DFT results

rock-salt RbCl in Fm-3m, at 1 GPa by PBE (remark: doubtful) -> orientation-averaged linear thermal expansion coefficient α_L(300 K) 29.79 ×10⁻⁶ K⁻¹, Grüneisen γ(300 K) 1.491 [measured: RbCl (Fm-3m) at ambient pressure: linear thermal expansion coefficient 36 10⁻⁶/K (293 K); RbCl (NaCl structure, Fm-3m) at ambient pressure: Grüneisen parameter 1.57 (298 K, thermodynamic)]